First-principles data

r2SCAN+rVV10 predicts that Tl₂NdBiS₄ in P2/m, #10 (remark: 4f levels left out) has an energy above hull of 2 meV/atom, a density of 6.79 g/cm³ and a formation energy with spin-orbit coupling of -1.022 eV/atom. r2SCAN with HSE06 band edges predicts that the Wᵢ defect in ScWN₃ in P2₁/m, #11 (in equilibrium with the phases into which the crystal would decompose) (remark: further charges may be stable) has a formation energy with Fermi level at valence band top (charge +5) of -4.41 eV, a formation energy with Fermi level at valence band top (charge +4) of -3.93 eV, a formation energy with Fermi level at valence band top (charge +3) of -2.46 eV and a formation energy with Fermi level at valence band top (charge +1) of 1.63 eV.